crystal	symmetry	method	volume per atom (ML potential) [Å³ per atom]	energy of formation ΔEf from a machine-learned interatomic potential [eV per atom]	ΔE above competing phases (ML potential) [meV/atom]
orthorhombic YRhB	Imma, #74	the learned potential PET-MAD, at its own relaxed structure and not DFT's	15.63	-0.559	254